First-principles data

Fe₃PtAl₄ [Pmmm]
functional: r2SCAN meta-GGA
convex hull distance ΔE_hull: 73 meV/atom
cohesive energy per atom: 4.69 eV/atom
DOS(EF): 0.25 per eV per atom
bare electronic specific heat coefficient γ: 4.64 mJ/(mol K²)
ρ_calc: 7.48 g/cm3
formation energy E_f calculated with spin–orbit coupling (SOC): -0.430 eV/atom

Ni₂IrZnB [P4/mmm]
functional: r2SCAN meta-GGA
convex hull distance ΔE_hull: 111 meV/atom
cohesive energy per atom: 5.00 eV/atom
DOS(EF): 0.13 per eV per atom
bare electronic specific heat coefficient γ: 1.50 mJ/(mol K²)
ρ_calc: 11 g/cm3
formation energy E_f calculated with spin–orbit coupling (SOC): -0.170 eV/atom

Cu₇Zn₃ [C2/m]
functional: r2SCAN meta-GGA
convex hull distance ΔE_hull: 2 meV/atom
cohesive energy per atom: 3.25 eV/atom
DOS(EF): 0.28 per eV per atom
bare electronic specific heat coefficient γ: 6.5 mJ/(mol K²)
ρ_calc: 8.85 g/cm3

LaNb2Ni9 [R-3m]
functional: r2SCAN meta-GGA
convex hull distance ΔE_hull: 89 meV/atom
cohesive energy per atom: 5.08 eV/atom
DOS(EF): 0.71 per eV per atom
bare electronic specific heat coefficient γ: 20.0 mJ/(mol K²)
ρ_calc: 8.93 g/cm3

K₃NaCd₂F₉ [P3̄m1]
functional: r2SCAN meta-GGA
convex hull distance ΔE_hull: 18 meV/atom
cohesive energy per atom: 3.50 eV/atom
DOS(EF): 0.20 per eV per atom
bare electronic specific heat coefficient γ: 6.9 mJ/(mol K²)
ρ_calc: 3.69 g/cm3

SrCu₅P₂ [Immm]
functional: r2SCAN meta-GGA
convex hull distance ΔE_hull: 57 meV/atom
cohesive energy per atom: 3.87 eV/atom
DOS(EF): 0.29 per eV per atom
bare electronic specific heat coefficient γ: 5.52 mJ/(mol K²)
ρ_calc: 6.48 g/cm3

Mn₂CoAl [P4mm]
functional: r2SCAN meta-GGA
convex hull distance ΔE_hull: 37 meV/atom
cohesive energy per atom: 3.98 eV/atom
DOS(EF): 0.52 per eV per atom
bare electronic specific heat coefficient γ: 4.88 mJ/(mol K²)
ρ_calc: 6.35 g/cm3

Ru₂PtGa₄ [I4/mmm]
functional: r2SCAN meta-GGA
convex hull distance ΔE_hull: 93 meV/atom
cohesive energy per atom: 4.64 eV/atom
DOS(EF): 0.43 per eV per atom
bare electronic specific heat coefficient γ: 7.07 mJ/(mol K²)
ρ_calc: 10.55 g/cm3
formation energy E_f calculated with spin–orbit coupling (SOC): -0.399 eV/atom

ScPtCu [Cmcm]
functional: r2SCAN meta-GGA
convex hull distance ΔE_hull: 120 meV/atom
cohesive energy per atom: 5.29 eV/atom
DOS(EF): 0.41 per eV per atom
bare electronic specific heat coefficient γ: 2.88 mJ/(mol K²)
ρ_calc: 10.29 g/cm3
formation energy E_f calculated with spin–orbit coupling (SOC): -0.735 eV/atom

K₃Ce₂HfSe₆ [C2/m]
functional: r2SCAN+rVV10
convex hull distance ΔE_hull: 43 meV/atom
cohesive energy per atom: 4.68 eV/atom
DOS(EF): 0.49 per eV per atom
bare electronic specific heat coefficient γ: 13.8 mJ/(mol K²)
ρ_calc: 5.02 g/cm3
formation energy E_f calculated with spin–orbit coupling (SOC): -1.813 eV/atom

Zn₂Ga₆Sn [C2/m]
functional: r2SCAN meta-GGA
convex hull distance ΔE_hull: 85 meV/atom
cohesive energy per atom: 2.50 eV/atom
DOS(EF): 0.34 per eV per atom
bare electronic specific heat coefficient γ: 7.20 mJ/(mol K²)
ρ_calc: 6.64 g/cm3
formation energy E_f calculated with spin–orbit coupling (SOC): 0.086 eV/atom

La₂ScPt₄Sn₃ [P4̄m2]
functional: r2SCAN meta-GGA
convex hull distance ΔE_hull: 73 meV/atom
cohesive energy per atom: 5.48 eV/atom
DOS(EF): 0.76 per eV per atom
bare electronic specific heat coefficient γ: 18.0 mJ/(mol K²)
ρ_calc: 10.64 g/cm3
formation energy E_f calculated with spin–orbit coupling (SOC): -1.025 eV/atom